DFT results

compound & symmetry & method & result \\
\hline
rock-salt ZnSe & - & r2SCAN+D3(BJ) & cell volume 147.1 Å³; number of formula units Z 4; volume per atom 18.38 Å³ \\
Ti$_{5}$MoAl$_{2}$C$_{4}$ & P$\bar{3}$m1 & AM05 & unit cell volume 148.2 Å³; number of formula units Z 1 \\
Zn$_{3}$S$_{2}$Se & P3m1 & DFT (PBEsol) & unit cell volume (12 atoms) 243.1 Å³ \\
Rb3AgO & P63/mmc & r2SCAN meta-GGA & cell volume 365.9 Å³; number of atoms in the cell 10; volume per atom 36.59 Å³ \\
Ta3V3FeIr & R3 & HSE06 hybrid DFT & conventional cell volume (hexagonal axes) 351.2 Å³; number of formula units Z 3 \\
Ca$_{4}$Mg$_{4}$Sn$_{3}$Ge & I4mm & HSE06 hybrid DFT & unit cell volume 641.0 Å³; number of formula units Z 2; volume per atom 26.71 Å³ \\
ScNiAl & P6$_{3}$/mmc & SG4 & unit-cell volume (6 atoms) 93.82 Å³ \\
Ga$_{2}$AlP$_{3}$ & P3m1 & PET-MAD-S 1.6 (machine-learned potential) & conventional cell volume (Z = 1) 121.9 Å³ \\
Pt3Ni3Cd2 & Pmmm & DFT (PBEsol) & unit-cell volume 113.5 Å³; number of atoms in the cell 8; volume per atom 14.19 Å³ \\
Mg$_{2}$HgN$_{2}$ & I4/mmm & PBEsol+D3(BJ) & unit cell volume 124.3 Å³; number of formula units Z 2; volume per atom 12.43 Å³ \\
KZnSb & P6$_{3}$/mmc & SevenNet-0+D3(BJ) (machine-learned potential) & unit cell volume (Z = 2) 180.7 Å³; volume per atom 30.11 Å³ \\
AgMgPt2O6 & Cmmm & r2SCAN meta-GGA & volume of the unit cell (Z = 2) 230.2 Å³ \\
HgI & I4/mmm & PBEsol+D3(BJ)-ATM & unit cell volume (8 atoms) 278.6 Å³ \\
LaNi$_{2}$Ga$_{5}$ & Immm & r2SCAN+rVV10 & volume of the unit cell 265.6 Å³; number of atoms in the cell 16 \\
HfZrTiTe$_{6}$ & P312 & rVV10 & unit-cell volume 272.6 Å³; number of atoms in the cell 9 \\
ZnCuP$_{2}$O$_{7}$ & P1 & SevenNet-l3i5 (machine-learned potential) & unit cell volume (Z = 1) 127.1 Å³ \\
D022 TiAl$_{3}$ & - & HSE06 hybrid DFT & unit cell volume (Z = 2) 125.3 Å³; volume per atom 15.66 Å³ \\
YLuSc$_{8}$Ga$_{2}$N$_{12}$ & C2/m & r2SCAN meta-GGA & conventional cell volume (48 atoms) 556.6 Å³ \\
Be$_{2}$CdZnTe$_{2}$Se$_{2}$ & Cm & r2SCAN meta-GGA & unit cell volume (16 atoms) 383.0 Å³; volume per atom 23.94 Å³ \\
Ti$_{3}$AlN$_{4}$ & R$\bar{3}$m & r2SCAN+rVV10 & unit cell volume (hexagonal axes, 24 atoms) 220.1 Å³; volume per atom 9.169 Å³ \\
tetragonal TlInTe$_{2}$ & - & DFT-LDA & conventional cell volume (Z = 4) 479.4 Å³; volume per atom 29.97 Å³ \\
Ni3In2Te2 & C2/m & PET-OMAD-S (machine-learned potential) & volume of the conventional unit cell 265.9 Å³; number of formula units Z 2 \\
Zn4S2SeTe & P-4m2 & PET-MAD-S 1.6 (machine-learned potential) & volume of the conventional unit cell 179.7 Å³; number of formula units Z 1 \\
InBTeF$_{4}$ & F$\bar{4}$3m & DFT (PBE) & cell volume (Z = 4) 461.1 Å³ \\
Ca$_{4}$CI$_{4}$ & I4/mmm & r2SCAN meta-GGA & volume of the unit cell (18 atoms) 537.0 Å³; volume per atom 29.83 Å³ \\
Mg2YPd3 & P4/mmm & DFT-LDA & cell volume (Z = 1) 100.9 Å³ \\
Zn$_{2}$SnGeO$_{6}$ & R3 & rigid-ion Morse (force field) & unit cell volume (hexagonal axes) 306.4 Å³; number of atoms in the cell 30; volume per atom 10.21 Å³ \\
BaB$_{2}$C$_{2}$ & I4/mcm & r2SCAN meta-GGA & volume of the unit cell 266.0 Å³; number of atoms in the cell 20; volume per atom 13.30 Å³ \\
Fe$_{4}$Os$_{3}$Ir$_{9}$ & Pm$\bar{3}$n & r2SCAN meta-GGA & volume of the unit cell 438.7 Å³; number of formula units Z 2 \\
BaNi5Ge3 & Cmcm & r2SCAN meta-GGA & cell volume V 558.7 Å³; number of formula units Z 4 \\
Mo$_{2}$NiRh & Cmmm & DFT (PBEsol) & conventional cell volume (8 atoms) 108.6 Å³; volume per atom 13.57 Å³ \\
Hg$_{2}$MgSTe$_{2}$ & Cm & r2SCAN meta-GGA & volume of the unit cell (Z = 2) 375.6 Å³ \\